According to r2SCAN+rVV10, amorphous In52Sn36Ge12 oxide (remark: a learned potential made the glass) has a harmonic cV at 500 K of 0.441 J/g·K and a harmonic cV at 600 K of 0.455 J/g·K.
At the r2SCAN+rVV10 level, amorphous 89SiO₂–11SrO (mol%) (remark: a learned potential made the glass) shows a harmonic cV at 500 K of 0.879 J/g·K and a harmonic cV at 600 K of 0.935 J/g·K.